Computed values

Formula & Space group & Functional & Elongation of the crystal's equilibrium form & Equilibrium crystal shape (ECS) flatness & Largest {hkl} Wulff area fraction [%] & ⟨γ⟩_Wulff [J/m²] & Energy of formation of a 5 nm nanocrystal [eV/atom] & Particle sphericity from the Wulff construction \\
\hline
Sc6SiS5 & C2/m & r2SCAN & 1 & 1.002 & 67 & 0.69 & -1.799 & 0.81 \\
TlNi$_3$S$_3$ & R$\bar{3}$ & r2SCAN+rVV10 & 1 & 1.78 & 37 & 0.511 & -0.321 & 0.88 \\
La$_5$CuBi$_3$ & P6$_3$/mcm & r2SCAN+rVV10 & 1.03 & 1 & 41 & 0.92 & -0.676 & 0.96 \\